Q: What does DFT (r2SCAN) give for ZnCu4Ni4 [No. 139]?
A: The electron occupation of the 3d subshell per nickel atom is 8.9, the DOS-weighted average of E − EF over occupied Ni 3d states is -1.68 eV, the electron occupation of the 3d subshell per copper atom is 9.8, the DOS-weighted average of E − EF over occupied Cu 3d states is -3.03 eV, the electron occupation of the 3d subshell per zinc atom is 10 and the DOS-weighted average of E − EF over occupied Zn 3d states is -7.49 eV.

Task: estimate the DFT (r2SCAN) result for BaPb2F6 [Immm] (at 10 GPa).
Answer: d_max from Pb to its first coordination shell 2.493 angstrom and (V − V0)/V0 -10.29 %

Task: estimate the hybrid DFT (HSE06) result for Lu4Li3Na3O9 [No. 11].
Answer: mean atomic volume 12.3 Å³/atom

Task: estimate the DFT (r2SCAN) result for AgPtPdSb [No. 216].
Answer: average atomic basin volume of palladium from Bader analysis 16.4 Å^3, average atomic basin volume of platinum from Bader analysis 19.4 Å^3, average atomic basin volume of silver from Bader analysis 15.3 Å^3 and average atomic basin volume of antimony from Bader analysis 17.9 Å^3

Q: What does DFT (r2SCAN) give for Al3InSe4 [Pm-3m] (-0.8% uniaxial strain along [110])?
A: The mean atomic volume is 21.6 Å³/atom.

Task: estimate the DFT (r2SCAN) result for InPd6Mg [No. 187].
Answer: imaginary part of the interband dielectric function at 3 eV 9.9 and imaginary part of the interband dielectric function at 5 eV 4.8

Q: What does r²SCAN+rVV10 give for K3Sc3PaS8 [R-3m]?
A: The local magnetic moment on Pa is 0.85 μB.

Task: estimate the DFT (r2SCAN) result for VSr3O6 [No. 2].
Answer: density ρ 4.40 g/cm³, decomposition energy (negative if stable) 245 meV per atom, cohesive energy (E_coh) 5.41 eV atom⁻¹ and total DOS at the Fermi energy 0.36 per eV per atom

Q: What does DFT (r2SCAN) give for lutetium mononitride [No. 225] (remark: In frozen waves, with the same functional and other k-points, the mode nearest to the one at 214 cm⁻¹ lies at 226, so that frequency is doubtful)?
A: The pressure coefficient of the highest-frequency mode is 3.3 cm-1/GPa, the Grüneisen parameter of the highest-frequency mode is 2.86, the min. Grüneisen γ (modes ≥ 50 cm-1) is 2.86 and the bulk modulus (K) is 186 GPa.

Task: estimate the DFT (r2SCAN) result for BaMgHfSe4 [P4/nbm].
Answer: mean atomic volume 32.5 Å³/atom

Q: What does r²SCAN+U and HSE06 give for samarium chromate(V) [No. 98] (remark: signs depend on the cell's orientation)?
A: The piezoelectric constant e14 is 0.14 C/m².

Task: estimate the r²SCAN+U result for MgV2O10P2 [No. 14].
Answer: ΔE to next VB (same spin) 0.00 eV

Q: What does r²SCAN+rVV10 with HSE06 band edges give for a Bi self-interstitial in Bi4Au3Y3 [No. 220] (remark: further charges may be stable)?
A: The full width at half maximum of the emission band at 300 K for hole capture at charge +2 is 0.16 eV.

Task: estimate the DFT (r2SCAN) result for SnSb3 [R-3m].
Answer: formation enthalpy 0.04 eV atom⁻¹

Q: What does r²SCAN+rVV10 give for C12H38CuN16O12 [P-1]?
A: The ΔE to next VB (same spin) is 0.36 eV and the absolute energy difference between the majority- and minority-spin VBMs is 0.34 eV.

Q: What does HSE06+SOC give for AlCu4 [No. 198]?
A: The intrinsic thermopower at 300 K with a scattering rate proportional to the density of states is -21 μV/K, the intrinsic thermopower at 600 K with a scattering rate proportional to the density of states is -31 μV/K and the intrinsic thermopower at 900 K with a scattering rate proportional to the density of states is -32 μV/K.